First-principles data

r²SCAN+rVV10 gives BaMgP (space group No. 129) a nearest-neighbour Mg–P distance of 2.59 Å and a nearest-neighbour Ba–P distance of 3.43 Å. DFT-r2SCAN predicts that LiHgInF6 (space group P42nm) has a nearest-neighbour Li–F distance of 2.06 Å, a nearest-neighbour In–F distance of 2.08 Å and a nearest-neighbour Hg–F distance of 2.25 Å. DFT-r2SCAN predicts that TiCoPd (space group No. 12) has a shortest Co–Co distance of 2.45 Å, a nearest-neighbour Ti–Co distance of 2.50 Å and a nearest-neighbour Ti–Pd distance of 2.67 Å. DFT-r2SCAN gives MgHf4S8 (space group No. 12) a nearest-neighbour Hf–S distance of 2.50 Å and a nearest-neighbour Mg–S distance of 2.60 Å. r²SCAN+rVV10 predicts that C24H28N2O6 (space group No. 2) has a nearest-neighbour H–O distance of 0.99 Å, a nearest-neighbour H–N distance of 1.01 Å, a nearest-neighbour C–H distance of 1.08 Å, a nearest-neighbour C–O distance of 1.25 Å and a shortest C–C distance of 1.38 Å. DFT-r2SCAN gives HfZrTiPd4As4 (space group Pm) a nearest-neighbour Pd–As distance of 2.47 Å, a nearest-neighbour Ti–As distance of 2.53 Å, a nearest-neighbour Hf–As distance of 2.74 Å and a nearest-neighbour Zr–As distance of 2.76 Å. r²SCAN+rVV10 predicts that HoPaSe4 (space group No. 12) has a nearest-neighbour Pa–Se distance of 2.73 Å and a nearest-neighbour Ho–Se distance of 2.84 Å. r²SCAN+U+rVV10 predicts that Rb3NaFe2Cl8 (space group C2/m) has a nearest-neighbour Fe–Cl distance of 2.25 Å, a nearest-neighbour Na–Cl distance of 2.67 Å and a nearest-neighbour Rb–Cl distance of 3.12 Å.